| compound | symmetry | theory | result |
|---|---|---|---|
| Mg$_4$Hg$_2$STe$_5$ | P3m1, No. 156 | r2SCAN | cell volume V (12 atoms) 310.6 Å³ |
| Rb$_2$PdF$_6$ | P6$_3$mc, No. 186 | r2SCAN+rVV10 | cell volume V (Z = 2) 287.6 Å³ |
| Ni2HfGa | Fm-3m | PBE | cell volume V (16 atoms) 225.8 Å³ |
| Sn2SSe | Pmn21 | r2SCAN+rVV10 | cell volume V 207.2 Å³; number of formula units Z 2; volume per atom 25.90 Å³ |
| MoSe$_3$ (molybdenum triselenide) | P6$_3$22, No. 182 | HSE06 | cell volume V 182.8 Å³; number of formula units Z 2; volume per atom 22.85 Å³ |
| Pb$_{16}$Zn$_4$HfTi$_3$Nb$_8$O$_{48}$ | Cm, No. 8 | r2SCAN | cell volume V 2179 Å³; number of formula units Z 2; volume per atom 13.62 Å³ |
| Al$_2$Ge$_2$Se$_3$S | Fmm2, No. 42 | LDA | cell volume V 684.1 Å³; number of atoms in the cell 32 |
| TaNi$_{12}$Ga$_3$ | P4/mmm, No. 123 | r2SCAN | cell volume V (Z = 1) 180.6 Å³; volume per atom 11.29 Å³ |
| SrCaAuZn$_3$ | Cm, No. 8 | PBEsol | cell volume V (Z = 2) 256.7 Å³ |
| Cs$_8$K$_4$SiTe$_3$F$_{10}$ | I4/mmm, No. 139 | HSE06 | cell volume V 1530 Å³; number of formula units Z 2 |
| Pb$_5$SeTe$_4$ | I4/mmm, No. 139 | r2SCAN | cell volume V 676.8 Å³; number of formula units Z 2 |
| β-thallium | - | PET-OMat-S (machine-learned potential) | cell volume V (2 atoms) 62.79 Å³ |
| CaRhSi | P4/nmm, No. 129 | SCAN | cell volume V 116.4 Å³; number of atoms in the cell 6 |
| AgAl | Pm | EAM (force field) | cell volume V 133.5 Å³; number of atoms in the cell 8; volume per atom 16.69 Å³ |
| Y2SiO5 | Pnma | PBEsol | cell volume V 473.5 Å³; number of formula units Z 4; volume per atom 14.80 Å³ |
| GaAl$_2$PAs$_2$ | Imm2, No. 44 | PBE | cell volume V 271.5 Å³; number of formula units Z 2 |
| Na4Br3Cl | Amm2 | r2SCAN | cell volume V 556.2 Å³; number of atoms in the cell 16 |
| ordered K$_{0.5}$Rb$_{0.5}$H | P4/mmm, No. 123 | PBE | cell volume V (4 atoms) 87.23 Å³ |
| Sc4SbS3 | I4/mmm | r2SCAN | cell volume V (Z = 2) 318.6 Å³ |
| Y$_3$Si$_6$N$_{11}$ | P4bm, No. 100 | r2SCAN+rVV10 | cell volume V (Z = 2) 472.0 Å³ |
| Ta2O5 | Pmmn | PBEsol | cell volume V 193.5 Å³; number of formula units Z 2 |
| CaTi$_2$IrO$_8$ | Cmmm, No. 65 | r2SCAN | cell volume V 273.8 Å³; number of atoms in the cell 24 |
| BaAgSb | P6$_3$/mmc, No. 194 | r2SCAN | cell volume V (Z = 2) 191.0 Å³ |
| Cd2AsBr | I-42d | HSE06 | cell volume V (16 atoms) 508.8 Å³ |
| Zn$_3$Al | R$\bar{3}$m, No. 166 | r2SCAN | cell volume V (hexagonal axes, 12 atoms) 177.5 Å³ |
| BaCr2O5 | Pmmn | r2SCAN | cell volume V 225.1 Å³; number of atoms in the cell 16 |
| Sr$_2$Zn$_2$Al | C2/m, No. 12 | r2SCAN | cell volume V 542.4 Å³; number of formula units Z 4 |
| Pt2B | Pnnm | r2SCAN | cell volume V (6 atoms) 78.53 Å³ |
| cubic perovskite silver tantalate | - | PBEsol | cell volume V (5 atoms) 61.86 Å³ |
| Ru$_3$Pd | P$\bar{3}$m1, No. 164 | r2SCAN | cell volume V (Z = 20) 1107 Å³ |
| ZrSn$_3$S$_8$ | R$\bar{3}$m, No. 166 | PBE | cell volume V (hexagonal axes) 881.7 Å³; number of formula units Z 3 |
| Ga3Al2N2P3 | I-4m2 | PBEsol | cell volume V 319.4 Å³; number of atoms in the cell 20 |